Compound & Space group & Case & Method & Remark & Result \\
\hline
ScPdGa$_5$ & P4/mmm & - & r2SCAN meta-GGA & - & reflectivity at 450 nm 63 %; reflectivity at 550 nm 62 %; reflectivity at 633 nm 62 %; reflectivity at 650 nm 62 % \\
CaSe$_2$O$_5$ & Pbca & substitutional Na impurity at the Ca site, under the most favorable growth conditions for the defect & r²SCAN with HSE06 band edges & - & formation energy with the Fermi level at midgap -0.19 eV \\
TiIrZnAl & F$\bar{4}$3m & p-type carriers & HSE06 + SOC & - & peak thermoelectric power factor per relaxation time at 300 K 23 ×10¹⁰ W/(m K² s); peak thermoelectric power factor per relaxation time at 600 K 81 ×10¹⁰ W/(m K² s); peak thermoelectric power factor per relaxation time at 900 K 140 ×10¹⁰ W/(m K² s) \\
KPaBr$_5$ & C2/c & - & HSE06 hybrid DFT & - & calculated direct band gap 3.23 eV \\
antiperovskite Li$_3$HTe & - & - & r²SCAN + SOC & - & VB spin splitting 0.00 meV; linear-in-k valence-band spin-splitting parameter 0.00 eV Å; conduction-band spin-orbit splitting Δ$_{SO}$ 0.018 eV; conduction-electron spin splitting 0.00 meV; spin-splitting strength α in the conduction band 0.00 eV Å \\
Ti$_3$Se$_2$ & I4/mmm & - & r2SCAN meta-GGA & - & critical temperature for superconductivity with Coulomb parameter μ* = 0.10 0.00 K; critical temperature for superconductivity with Coulomb parameter μ* = 0.16 0.00 K \\
CaSiP$_2$ & P4$_1$2$_1$2 & T/K = 600 & r2SCAN meta-GGA & - & lattice thermal conductivity κ$_L$ in the a direction 1.2 W/m·K; κ$_L$ along b 1.2 W/m·K; lattice thermal conductivity along [001] 1.1 W/m·K \\
ordered Sr$_{1.5}$Ca$_{0.5}$Au$_3$Sn$_2$ & R$\bar{3}$m & - & r2SCAN meta-GGA & - & absorption cross section per unit volume of a small sphere in water from 400 to 700 nm 22 μm²/μm³; absorption cross section per unit volume of a small sphere in water from 700 to 1350 nm 5.4 μm²/μm³ \\
Hf$_4$Zn$_3$Al & Pmm2 & - & r2SCAN meta-GGA & - & DOS at the Fermi level 0.65 per eV per atom \\
Sr$_3$Cu$_2$Fe$_2$O$_5$S$_2$ & I4/mmm & +2% biaxial strain parallel to (001), zero out-of-plane strain & SevenNet-l3i5 (machine-learned potential) & - & strain energy per atom 8.578 meV/atom; avg. in-plane stress (+ = tension) 4.414 GPa \\
Cu$_2$CdSiTe$_2$S$_2$ & C2 & (110)-oriented surface, terminated by half a layer of Te, with Cu beneath and, on the other side, terminated by half a layer of Te, with Cd beneath & r2SCAN meta-GGA & - & mean surface energy γ 0.50 J/m2; mean surface stress (f$_{xx}$ + f$_{yy}$)/2 (tension positive) 0.2 N/m \\
La$_6$MoO$_{12}$ & R$\bar{3}$ & (0001)-oriented surface, terminated by 3 O, with 3 O and 3 La beneath & r2SCAN meta-GGA & - & Δz of surface O (positive away from the slab center) -0.14 Å \\
Mg$_3$PdIn$_3$ & P6$_3$/mmc & - & r2SCAN meta-GGA & - & interband ε$_2$ at 0.5 eV 119; interband ε$_2$ at 0.75 eV 83; interband ε$_2$ at 1 eV 59; interband ε$_2$ at 1.25 eV 49; interband ε$_2$ at 1.5 eV 32; interband ε$_2$ at 2 eV 24 \\
CaZn$_7$O$_8$ & P3m1 & - & r2SCAN meta-GGA & - & κ$_{lat}$ along the a axis at 300 K from the phonon Boltzmann equation in r2SCAN 12.16 W/m·K; b-axis lattice thermal conductivity at 300 K from the Boltzmann transport equation with r2SCAN 12.16 W/m·K; κ$_{ph}$ ∥ c (300 K, BTE, r2SCAN) 13.64 W/m·K; mean free path above which phonons carry half of the heat at 300 K (Boltzmann transport, r²SCAN) 36.9 nm; lattice contribution to the thermal conductivity at 300 K (directional average, single isotope per element, r2SCAN + BTE) 13.30 W/m·K; four-phonon scattering fraction for heat-carrying modes at 300 K from the Boltzmann transport equation with r2SCAN 10.6 % \\
C$_9$H$_{11}$N$_3$O$_4$ & P2$_1$ & - & r²SCAN+rVV10 & - & occupation n_2p per C atom 2.4; carbon 2p band centre (filled states only, valence band top at zero) -5.64 eV; occupation n_1s per H atom 0.5; hydrogen 1s band centre (filled states only, valence band top at zero) -7.14 eV; occupation n_2p per O atom 4.6; oxygen 2p band centre (filled states only, valence band top at zero) -3.99 eV \\
PdTe(10$\bar{1}$0)/RbTmS$_2$(10$\bar{1}$4) Schottky contact & - & - & r²SCAN+rVV10 with HSE06 band edges & this method failed a lab check: a barrier's change between two metals on one substrate; 4f levels left out & Schottky barrier to the conduction band 2.40 eV; Schottky barrier to the valence band 0.79 eV \\
Pr$_3$Pd$_2$Ge$_3$ & Cmcm & - & r2SCAN meta-GGA & - & elastic shear modulus 40 GPa; modulus of elasticity 102 GPa \\
ordered Hf$_{0.8}$Zr$_{0.2}$Co & P4/mmm & - & HISS & doubtful & DOS within ~0.2 eV of E$_F$ 0.247 states/eV per atom; spin polarization around the Fermi energy 74.80 % \\
Fe$_{0.5}$Pb$_{0.5}$Pt$_3$ & Pm$\bar{3}$m & disordered solid solution & r2SCAN meta-GGA & - & ΔE$_{mix}$ 20.4 meV/atom; interaction parameter Ω 0.327 eV per shared site; net spin moment m$_s$ 0.00 μB per atom; ρ 18.64 g/cc; relative volume deviation from Vegard's law 0.6 % \\
PtTe$_2$/ZrSeS vdW heterojunction & - & - & HSE06 with r²SCAN's spin-orbit shift & unreliable, as it has next to no gap & calculated bandgap of ZrSeS 1.38 eV; calculated bandgap of PtTe$_2$ 0.646 eV \\
MoMnGa & I4mm & - & r2SCAN meta-GGA & - & partial DOS of Mo 4d states at E$_F$ per eV and Mo atom 0.94; partial DOS of Mn 3d states at E$_F$ per eV and Mn atom 0.39; partial DOS of Ga 4s states at E$_F$ per eV and Ga atom 0.018; partial DOS of Ga 4p states at E$_F$ per eV and Ga atom 0.15 \\
Nowotny–Juza LiZnP & - & using the r²SCAN-relaxed structure & G0W0 from PBE & - & calculated direct band gap 2.42 eV \\
trigonal K1 O8 Pa1 V2 & P-3m1, trigonal & - & r2SCAN meta-GGA & - & conduction-band effective mass parallel to the ab plane 1.5 m_0; electron effective mass along the c axis 13 m_0 \\
HgGaSbTe & R3m & - & r2SCAN meta-GGA & - & magnetization M 0.00 μB per atom \\
HfPt$_5$Ga & P4/mmm & - & r2SCAN meta-GGA & - & ρ 17.86 g/cc; energy above the lowest-energy combination of other phases -23 meV/atom; cohesive energy E$_c$ 6.30 eV/atom; total DOS at the Fermi energy 0.29 per eV per atom \\
Ta$_2$NbO$_6$ & P4$_2$/mnm & (100)-oriented surface, 9.9 Å thin film & r²SCAN+D3(BJ) & - & surface electron affinity χ 4.68 eV \\
Cu$_2$GeSe$_3$(010) on SrCN$_2$(01$\bar{1}$2) & - & - & r²SCAN+rVV10 with HSE06 band edges & - & VBM of Cu$_2$GeSe$_3$ relative to SrCN$_2$ 2.57 eV; CBM of Cu$_2$GeSe$_3$ relative to SrCN$_2$ -1.35 eV \\
Ta4WRu3 & I4/mmm & - & r2SCAN meta-GGA & - & Fermi-level density of states g(E$_F$) in the presence of SOC 0.69 per eV per atom; cohesive energy E$_c$ including the spin-orbit interaction 7.35 eV/atom \\
CuAu14Si & Amm2 & - & r2SCAN meta-GGA & - & DOS at the Fermi level 0.30 per eV per atom \\
RhCu$_3$Ga$_3$ & P6$_3$/m & - & r2SCAN meta-GGA & - & average net Bader charge per Rh atom -0.82 e; average net Bader charge per Cu atom -0.05 e; average net Bader charge per Ga atom 0.32 e \\
amorphous In2O3 & - & Ru on In's site, mean over sites & r2SCAN meta-GGA & the same calculation in HSE06 failed its lab check; a learned potential made the glass; only 3 of 6 sites gave a value & (0/-) defect level above the top of the valence band 2.40 eV \\
MgAl$_3$B$_8$ & P6/mmm & - & r2SCAN meta-GGA & - & formation energy -0.12 eV/atom \\